Na2LaO2 [P-3m1], (0001) surface plane
functional: r2SCAN+rVV10
specific surface energy: 0.38 J/m2

YSc5N6 [C2/m], conduction-band electrons
functional: HSE06+SOC
max. power factor/τ (T = 300 K): 10 ×10¹⁰ W/(m K² s)
max. power factor/τ (T = 600 K): 27 ×10¹⁰ W/(m K² s)
max. power factor/τ (T = 900 K): 48 ×10¹⁰ W/(m K² s)